[r2SCAN] titanium niobium zinc nitride Ti2NbZnN (P4/mmm, No. 123): permittivity at 633 nm (ε1) = 7.3, permittivity at 633 nm (ε2) = 27
[r2SCAN] Sc2Ga intermetallic (P6_3/mmc, No. 194): permittivity at 633 nm (ε1) = 0.33, permittivity at 633 nm (ε2) = 17
[r2SCAN] cadmium rhodium oxide Cd6RhO8 (Fm-3m, No. 225): permittivity at 633 nm (ε1) = 5.6, permittivity at 633 nm (ε2) = 1.3
[r2SCAN] Cu2In intermetallic (Fd-3m, No. 227): permittivity at 633 nm (ε1) = -18, permittivity at 633 nm (ε2) = 20
[r2SCAN] SrPd2Al3 intermetallic (Cmcm, No. 63): permittivity at 633 nm (ε1) = -1.2, permittivity at 633 nm (ε2) = 14
[r2SCAN] V4Si2C (Pbam, No. 55): permittivity at 633 nm (ε1) = 6.5, permittivity at 633 nm (ε2) = 26
[r2SCAN] Y12Ni5Al intermetallic (Immm, No. 71): permittivity at 633 nm (ε1) = -2.7, permittivity at 633 nm (ε2) = 17
[r2SCAN] yttrium zirconium niobium nitride YZrNbN3 (P2_1/m, No. 11): permittivity at 633 nm (ε1) = 4.8, permittivity at 633 nm (ε2) = 8.3
[r2SCAN] Y5ScAl4 intermetallic (P4/mmm, No. 123): permittivity at 633 nm (ε1) = -1.9, permittivity at 633 nm (ε2) = 26
[r2SCAN] CrMn5Co2 intermetallic (I4/mmm, No. 139): permittivity at 633 nm (ε1) = 8.5, permittivity at 633 nm (ε2) = 25
[r2SCAN] cesium potassium magnesium fluoride Cs4KMg3F12 (Im-3m, No. 229): permittivity at 633 nm (ε1) = 1.9, permittivity at 633 nm (ε2) = 0.03
[r2SCAN] anti-ThCr2Si2-type Er2BiO2 (I4/mmm, No. 139): permittivity at 633 nm (ε1) = -0.07, permittivity at 633 nm (ε2) = 0.49
[r2SCAN] CaY2 intermetallic (P-3m1, No. 164): permittivity at 633 nm (ε1) = -4.6, permittivity at 633 nm (ε2) = 14
[r2SCAN] Th6Mg23 intermetallic (Fm-3m, No. 225): permittivity at 633 nm (ε1) = -23, permittivity at 633 nm (ε2) = 22
[r2SCAN] Sc6FeS2 (P-62m): permittivity at 633 nm (ε1) = 1.2, permittivity at 633 nm (ε2) = 16
[r2SCAN] HfPt4Al3 intermetallic (R-3m, No. 166): permittivity at 633 nm (ε1) = -9.6, permittivity at 633 nm (ε2) = 17
[r2SCAN] LaMg2Zn3 (P6/mmm): permittivity at 633 nm (ε1) = -14, permittivity at 633 nm (ε2) = 32
[r2SCAN] Sr3Rh4Si4 (I-43m): permittivity at 633 nm (ε1) = -0.33, permittivity at 633 nm (ε2) = 13
[r2SCAN] Ag3Zn3In intermetallic (P6_3/m, No. 176): permittivity at 633 nm (ε1) = -11, permittivity at 633 nm (ε2) = 21
[r2SCAN] yttrium hafnium platinum silicide Y2HfPt3Si4 (P-4m2, No. 115): permittivity at 633 nm (ε1) = 4.3, permittivity at 633 nm (ε2) = 19
[r2SCAN] strontium indium germanide SrIn2Ge2 (P-3m1, No. 164): permittivity at 633 nm (ε1) = 17, permittivity at 633 nm (ε2) = 20
[r2SCAN] Zr2Ru6C (Fm-3m): permittivity at 633 nm (ε1) = 8.9, permittivity at 633 nm (ε2) = 19
[r2SCAN] YAu2 intermetallic (Cmcm, No. 63): permittivity at 633 nm (ε1) = -12, permittivity at 633 nm (ε2) = 11
[r2SCAN] magnesium iridium silicide Mg2Ir3Si (Cmmm, No. 65): permittivity at 633 nm (ε1) = 1.1, permittivity at 633 nm (ε2) = 16
[r²SCAN+rVV10] Sn6SbAs2Te3 (C2/m, No. 12): permittivity at 633 nm (ε1) = -21, permittivity at 633 nm (ε2) = 35
[r2SCAN] neodymium cobalt germanide NdCoGe (P4/nmm, No. 129): permittivity at 633 nm (ε1) = 4.3, permittivity at 633 nm (ε2) = 14
[r2SCAN] ScHfAl6 intermetallic (P4/mmm, No. 123): permittivity at 633 nm (ε1) = 8.0, permittivity at 633 nm (ε2) = 20
[r2SCAN] Ag6AuIn intermetallic (P4/mmm, No. 123): permittivity at 633 nm (ε1) = -21, permittivity at 633 nm (ε2) = 6.5
[r2SCAN] Ta3VMn4 intermetallic (P4/mmm, No. 123): permittivity at 633 nm (ε1) = 9.8, permittivity at 633 nm (ε2) = 27
[r2SCAN] yttrium cobalt boride YCoB4 (I4/mmm, No. 139): permittivity at 633 nm (ε1) = 6.9, permittivity at 633 nm (ε2) = 25
[r2SCAN] Hf4ZrZn intermetallic (P4/mmm, No. 123): permittivity at 633 nm (ε1) = -0.51, permittivity at 633 nm (ε2) = 18
[r2SCAN] EuPd2Si2 (I4/mmm): permittivity at 633 nm (ε1) = -8.8, permittivity at 633 nm (ε2) = 8.9